Computed values

Au4 Sn1 Zn4 (space group I4/m, tetragonal) by DFT (r2SCAN) => average volume per atom 17.5 Å^3/atom
CdZn4Se5 (space group R3m) by DFT (r2SCAN) => average volume per atom 23.9 Å^3/atom
Sr2Pt8As (space group Amm2) by DFT (r2SCAN) => average volume per atom 19.1 Å^3/atom
In2 S2 Se1 Si1 (space group P-1, triclinic) by r2SCAN+rVV10 => average volume per atom 25.8 Å^3/atom